Within SevenNet-l3i5 (machine-learned potential), gamma′-TiCo3 is found to have a conventional cell volume (4 atoms) of 46.75 Å³ and a volume per atom of 11.69 Å³. Ir3Zn (space group #166) was studied in r2SCAN, where its conventional cell volume (hexagonal axes, 12 atoms) equals 168.4 Å³ and its volume per atom equals 14.03 Å³. TlInS (space group #156) was studied in PBEsol, where its conventional cell volume (3 atoms) equals 78.59 Å³ and its volume per atom equals 26.20 Å³. Within r2SCAN, BaMg3Rh2 (space group Cmcm) is found to have a conventional cell volume of 525.6 Å³, a number of atoms in the cell of 24 and a volume per atom of 21.90 Å³. Within r2SCAN+SOC, Ti6C (space group #162) is found to have a conventional cell volume of 110.7 Å³, a number of formula units Z of 1 and a volume per atom of 15.82 Å³. L12 PtNi3 (space group Pm-3m) was studied in r2SCAN, where its conventional cell volume equals 47.59 Å³, its number of atoms in the cell equals 4 and its volume per atom equals 11.90 Å³. LiBa4BiTe3 (space group Pmmn) was studied in r2SCAN+rVV10, where its conventional cell volume equals 721.6 Å³ and its number of atoms in the cell equals 18. Na3BrF2 (space group #164) was studied in PET-MAD-S 1.6 (machine-learned potential), where its conventional cell volume equals 98.28 Å³ and its number of formula units Z equals 1. K6H2ClF3 (space group #8) was studied in PBEsol, where its conventional cell volume equals 518.2 Å³, its number of formula units Z equals 2 and its volume per atom equals 21.59 Å³. Within PBEsol, Pb2HgSeTe2 (space group #156) is found to have a conventional cell volume (6 atoms) of 235.8 Å³ and a volume per atom of 39.30 Å³. HCl (space group Pnma) was studied in LDA, where its conventional cell volume (Z = 4) equals 120.8 Å³. CoPdPt2Se6 (space group #148) was studied in vdW-DF-C09, where its conventional cell volume (hexagonal axes) equals 592.4 Å³ and its number of atoms in the cell equals 30. Within r2SCAN, Y5Sc4In4 (space group #87) is found to have a conventional cell volume (Z = 2) of 713.4 Å³. Within HSE06+D3(BJ), TiZr3SSe7 (space group P3m1) is found to have a conventional cell volume (12 atoms) of 272.1 Å³ and a volume per atom of 22.68 Å³. ordered In0.75Al0.25Sb (space group #160) was studied in PET-OMAD-S (machine-learned potential), where its conventional cell volume (hexagonal axes) equals 795.4 Å³, its number of atoms in the cell equals 24 and its volume per atom equals 33.14 Å³. Within r2SCAN, NiMnTi2N4 (space group Pc) is found to have a conventional cell volume of 154.1 Å³ and a number of formula units Z of 2. Within r2SCAN+rVV10, AcAuN (space group #12) is found to have a conventional cell volume of 262.4 Å³ and a number of formula units Z of 4. Li2ZnTiO4 (space group Pm) was studied in HSE06, where its conventional cell volume equals 90.48 Å³ and its number of atoms in the cell equals 8. ordered Mg0.4Zn0.2Cd0.4O (space group #8) was studied in PBEsol, where its conventional cell volume equals 268.4 Å³, its number of atoms in the cell equals 20 and its volume per atom equals 13.42 Å³. Within r2SCAN, Pd4Al (space group #198) is found to have a conventional cell volume (20 atoms) of 294.1 Å³. As3Sb (space group Pm) was studied in PBE+D3(BJ), where its conventional cell volume equals 93.39 Å³ and its number of formula units Z equals 1. W2Si3Ge (space group #38) was studied in PET-OMAD-S (machine-learned potential), where its conventional cell volume equals 167.4 Å³, its number of formula units Z equals 2 and its volume per atom equals 13.95 Å³. Within r2SCAN+U, Sr2FeSnO5 (space group #46) is found to have a conventional cell volume of 523.4 Å³, a number of formula units Z of 4 and a volume per atom of 14.54 Å³. MnPtAl (space group #194) was studied in MACE-MPA-0 (machine-learned potential), where its conventional cell volume equals 88.63 Å³ and its number of formula units Z equals 2. BaGe2 (space group #70) was studied in PBEsol, where its conventional cell volume equals 655.3 Å³ and its number of atoms in the cell equals 24. YPd (space group #63) was studied in r2SCAN, where its conventional cell volume equals 178.4 Å³ and its number of atoms in the cell equals 8. Mg3CuO4 (space group #221) was studied in CHGNet 0.3.0 (machine-learned potential), where its conventional cell volume (Z = 1) equals 76.71 Å³ and its volume per atom equals 9.589 Å³. Within HSE06, Li2GeTe3 (space group #44) is found to have a conventional cell volume (Z = 2) of 362.0 Å³. Within r2SCAN, ordered Ga0.25Al0.75N (space group #38) is found to have a conventional cell volume of 170.6 Å³ and a number of atoms in the cell of 16. ordered Zr0.5Ti0.5Ni3 (space group #65) was studied in PBEsol, where its conventional cell volume equals 192.3 Å³ and its number of atoms in the cell equals 16. NaNb3O8 (space group #59) was studied in r2SCAN, where its conventional cell volume equals 341.0 Å³ and its number of atoms in the cell equals 24. Within HSEsol, CsTlTi2O5 (space group #8) is found to have a conventional cell volume of 303.1 Å³ and a number of atoms in the cell of 18.